formula & symmetry & method & remark & result \\
\hline
Ca3Mn2CmO8 & P4mm & r2SCAN+U & - & n(O 2p) per atom summed over filled states 5.1; centroid of the occupied O 2p PDOS (E$_{F}$ = 0) -4.10 eV \\
MoIrCu$_{4}$ & #216 & DFT-r2SCAN & - & electronic DOS in a window of about ±0.2 eV centered on the Fermi energy 0.732 states/eV per atom; Hill-averaged shear modulus G$_{H}$ 93.00 GPa; E$_{VRH}$ 246.4 GPa; elastic modulus C$_{11}$ 378.2 GPa; elastic modulus C$_{12}$ 162.2 GPa; elastic modulus C$_{44}$ 84.16 GPa \\
Pd$_{4}$Ag$_{3}$Bi & #139 & DFT-r2SCAN & elastically unstable & calculated density 11.7 g/cm³ \\
C$_{14}$H$_{34}$N$_{12}$O$_{12}$S$_{4}$ & #2 & r2SCAN+rVV10 & - & m$_{e}$* (DOS) 13 m_0; effective density of states for electrons at T = 300 K 1.2e+21 cm^-3; splitting between the lowest and second-lowest conduction bands 0.22 eV; effective hole mass 15 m_0; m*$_{DOS}$,h 8.1 m_0; VB effective density of states at 300 K 5.8e+20 cm^-3 \\